DFT results

[r2SCAN meta-GGA] kyanite (Al2SiO5), magnesium at the aluminum position (Mg_Al) (site 2 of 4), 1 out of 8: substitution energy = 3.71 eV
[r2SCAN+U+rVV10] WTeBr9 [P21/m]: computed direct band gap = 0.99 eV, computed energy gap including spin-orbit interaction = 0.92 eV
[r2SCAN with HSE06 band edges] alpha-AlF3 [#167], copper at an interstitial site (Cu_i): emission FWHM at 300 K for electron capture in charge state +2 = 0.88 eV
[r2SCAN meta-GGA] rhombohedral N3 O11 Rb1 U1 [#167]: electric field gradient Vzz at N = 0.73 ×10²¹ V/m², nitrogen electric field gradient (EFG) asymmetry parameter = 0.03, magnitude of e²qQ/h at the N site = 0.362 MHz, highest-frequency N NQR line = 0.275 MHz
[HSE06 hybrid DFT] orthorhombic Bi2 Mg1 Sr2 [#36]: computed direct band gap = 1.01 eV, computed energy gap including spin-orbit interaction = 0.47 eV, computed Eg^dir (with SOC) = 0.47 eV
[r2SCAN+rVV10] tetragonal O5 P1 V1 [#85]: shear modulus μ = 49.0 GPa, modulus of elasticity = 111 GPa, lateral contraction ratio ν = 0.13, crystal density = 3.41 g/cm³, K = 36.7 GPa, universal elastic anisotropy (AU) = 3.4
[r2SCAN+SOC] cubic Cr3 Ir1 [#223]: computed bandgap = 0.00 eV [lab value: band gap 0 eV (a metal, no gap)]
[r2SCAN+rVV10] hexagonal NiSb(10-11)/cubic ZnSe(100) (remark: this method failed a lab check: work of separation): work per unit area to separate the interface into two free surfaces = 1.02 J m⁻²